DFT results

## monoclinic Ag2Mg3Y2 [C2/m]
DFT (r2SCAN) results
field gradient Vzz (Y): 1.88 ×10²¹ V/m²
field gradient's asymmetry (Y): 0.02
field gradient Vzz (Ag): -5.23 ×10²¹ V/m²
field gradient's asymmetry (Ag): 0.81

## La4OsBr4 [C2/c], 189Os Mössbauer spectrum
r²SCAN+rVV10 results
isomer shift against a source of ¹⁸⁹Ir (Os): -1.82 mm/s

## orthorhombic ReInBa4O8 [Cmmm]
DFT (r2SCAN) results
field gradient Vzz (In): -15.1 ×10²¹ V/m²
field gradient's asymmetry (In): 0.05
quadrupole coupling size (In): 282 MHz
highest NQR line (In): 46.9 MHz
field gradient Vzz (Re): -26.5 ×10²¹ V/m²
field gradient's asymmetry (Re): 0.39

## Li2Ta2TeO9 [R3c], (11-20) surface
DFT (r2SCAN) results
surface ionization energy: 7.65 eV

## trigonal MoVTi [P3m1]
DFT (r2SCAN) results
net magnetic moment: 0.15 μB/atom

## hexagonal ordered ZrSb0.25As0.25P0.5 [P-6m2]
DFT (r2SCAN) results
electrons per atom (filled shells, As 4s): 1.6
band centre from the Fermi level (filled shells, As 4s): -11.20 eV
electrons per atom (filled shells, As 4p): 3.8
band centre from the Fermi level (filled shells, As 4p): -3.20 eV
electrons per atom (filled shells, P 3p): 3.7
band centre from the Fermi level (filled shells, P 3p): -4.15 eV

## tetragonal Zn6AgV [P4/mmm]
DFT (LDA) results
calculated band gap: 0.00 eV

## monoclinic ordered NbW2.5Mo2.5 [C2/m]
DFT (r2SCAN) results
elastic constant (C44): 162 GPa
elastic constant (C55): 112 GPa
elastic constant (C66): 111 GPa
elastic constant (C15): -0.9 GPa
elastic constant (C25): 0.8 GPa
elastic constant (C35): -2.3 GPa

## hexagonal WSe2 [P-6m2]
GFN1-xTB (tight binding) results
remark: doubtful: it relaxed to a cell whose proportions differ from the given one's by over 8%
mean electron effective mass: 0.61 m_e

## triclinic GaPO3Se [P1]
DFT (r2SCAN) results
mean longitudinal polar phonon: 60 meV

## monoclinic CeTl3F7 [Cm]
hybrid DFT (HSE06) results
calculated band gap: 2.92 eV

## trigonal CaGeIrO6 [P-31c]
DFT (r2SCAN) results
mean Bader basin volume (Ca): 12.2 Å³
mean Bader basin volume (Ge): 6.1 Å³
mean Bader basin volume (Ir): 10.8 Å³
mean Bader basin volume (O): 13.6 Å³

## Ba2FeNbO6 [Fm-3m]
r²SCAN+U results
mean electron effective mass: 2.50 m_e

## tetragonal BiOF(001) grown on hexagonal MoTe2(0001)
r²SCAN+rVV10 results
work of separation: 0.338 J/m²
shortest distance across: 3.21 Å
interface dipole: 0.0192 eV

## monoclinic Pb3Sn3S2Se4 [C2], under biaxial strain of -0.5% in the (010) plane
PET-OMat-S (machine-learned potential) results
energy relative to the unstrained cell: 0.364 meV/atom
mean in-plane stress, positive in tension: -0.409 GPa

## beta-Si3N4 [P6_3/m], Ti-B pair (Ti_Si–B_Si)
DFT (r2SCAN) results
transition level above valence band (0/-1): 0.32 eV
transition level above valence band (-1/-2): 3.68 eV

## monoclinic RuMg2Na3O6 [C2/m]
DFT (r2SCAN) results
field gradient Vzz (Mg): 0.63 ×10²¹ V/m²
field gradient's asymmetry (Mg): 0.01
quadrupole coupling size (Mg): 3.04 MHz
highest NQR line (Mg): 0.913 MHz
field gradient Vzz (Ru): 1.76 ×10²¹ V/m²
field gradient's asymmetry (Ru): 0.49

## Ca2Ga [P-62m]
DFT (r2SCAN) results
volume: 29.8 Å³/atom

## tetragonal PtCo2Zr [P4/mmm]
DFT (r2SCAN) results
absorption of a small sphere in water (400 to 700 nm): 8.0 μm²/μm³
absorption of a small sphere in water (700 to 1350 nm): 2.6 μm²/μm³

## tetragonal AlNaTe2(100) surface [I4/mcm], top layer Te, then NaAl, from the bulk band edges
hybrid DFT (HSE06) results
surface electron affinity: 3.98 eV

## rhombohedral ordered Mg0.5Zn0.5Se0.5S0.5 [R3m]
GW (G0W0 from r²SCAN) results
calculated least direct gap: 3.61 eV
quasiparticle weight at valence top: 0.79
quasiparticle weight at conduction bottom: 0.81
calculated band gap with spin-orbit coupling: 3.50 eV
calculated least direct gap with spin-orbit coupling: 3.50 eV

## tetragonal Ir5V4Mg [P4/mmm]
DFT (r2SCAN) results
volume: 14.0 Å³/atom

## Cu7Ag [Fm-3m], at 600 K
DFT (r2SCAN) results
cubic forces at classical thermal displacements percent of harmonic: 26
four phonon percent of heat carrying phonons scattering: 21

## triclinic C16H12Br2N4Zn [P-1]
r²SCAN+rVV10 results
mean Bader basin volume (Zn): 12.3 Å³
mean Bader basin volume (C): 10.0 Å³
mean Bader basin volume (N): 14.6 Å³
mean Bader basin volume (H): 6.5 Å³
mean Bader basin volume (Br): 42.0 Å³